Computed values

compound & space group & case & theory & result \\
\hline
CsSbS2 & #14 & free holes & HSE06 with spin–orbit coupling & max. power factor/τ (T = 300 K) 24 ×10¹⁰ W/(m K² s); max. power factor/τ (T = 600 K) 30 ×10¹⁰ W/(m K² s); max. power factor/τ (T = 900 K) 30 ×10¹⁰ W/(m K² s) \\
RbPbAs & #156 & - & r2SCAN+rVV10 & energy separation between the two highest valence bands 0.54 eV \\
Sc2WRu3 & #65 & - & r2SCAN & absorption cross section per unit volume of a small sphere in water from 400 to 700 nm 9.1 μm²/μm³; absorption cross section per unit volume of a small sphere in water from 700 to 1350 nm 3.4 μm²/μm³ \\
WMo2Mn5B2 & #127 & - & r2SCAN & shortest Mn–B bond length 2.12 Å; shortest W–Mn bond length 2.51 Å; shortest Mo–B bond length 2.53 Å \\
C10H6Br2O2S3 & #2 & - & r2SCAN+rVV10 shifted to the HSE06 gap & direct-transition absorption onset at α = 1 × 10⁴ cm⁻¹ 3.49 eV; calculated offset of the absorption onset above the band gap 0.02 eV; direct-transition absorption onset at α = 10 × 10⁴ cm⁻¹ 3.53 eV; direct-transition absorption coefficient α(589 nm) 0.00 per μm; ideal PCE at 0.5 μm absorber thickness (direct transitions only) 1.3 % \\
Ag2CuAsSe4 & #82 & - & r2SCAN & magnetization M 0.00 μB/atom \\
Ca2RuSbO7 & #74 & - & HSE06 & calculated smallest direct band-gap energy E_g,dir 2.40 eV \\
Mg2InTi3S8 & #166 & - & r2SCAN & plasma energy 0.39 eV; Fermi velocity v_F (rms) 1.04 ×10⁵ m/s; ρ_0λ product 387 ×10⁻¹⁶ Ω m²; lowest plasma frequency ω_p 0.07 eV; largest principal plasma frequency 0.48 eV; figure of merit ρλ along the optimal transport axis 265 ×10⁻¹⁶ Ω m² \\